formula; symmetry; functional; result
MoTiZr2Si4; Pm, No. 6; MACE-MPA-0 (machine-learned potential); "unit-cell volume 128.5 Å³; number of formula units Z 1"
Rb2Si3Te5; C2/m, No. 12; vdW-DF-cx; "unit-cell volume 690.5 Å³; number of atoms in the cell 20"
ZrSi3O8; P3; PET-OMAD-S (machine-learned potential); unit-cell volume (12 atoms) 223.1 Å³
Hf3Ge; P42/n; r²SCAN; "unit-cell volume 647.7 Å³; number of formula units Z 8"
CaCu4P2; P42/mnm; PET-MAD-S 1.6 (machine-learned potential); unit-cell volume (Z = 2) 198.4 Å³
AcTeI; Pmmn; r2SCAN+rVV10; "unit-cell volume 276.5 Å³; number of formula units Z 2"
NiAs-type BaO; P63/mmc; SevenNet-l3i5+D3(BJ) (machine-learned potential); "unit-cell volume 84.00 Å³; number of atoms in the cell 4; volume per atom 21.00 Å³"
Fe2P-type Pt2Ge; -; PET-OMat-S (machine-learned potential); unit-cell volume (Z = 3) 143.1 Å³
Mg2AlIn3S8; R-3m; PET-OMAD-S (machine-learned potential); "unit-cell volume (hexagonal axes) 895.6 Å³; number of atoms in the cell 42; volume per atom 21.32 Å³"
Ir2ScFe3O9; P6_3/mcm, No. 193; r²SCAN; unit-cell volume (30 atoms) 330.6 Å³
AlNiZr; P-62m, No. 189; SevenNet-0 (machine-learned potential); "unit-cell volume (9 atoms) 145.0 Å³; volume per atom 16.11 Å³"
Ir4ScGd; F-43m, No. 216; r²SCAN; "unit-cell volume (24 atoms) 416.4 Å³; volume per atom 17.35 Å³"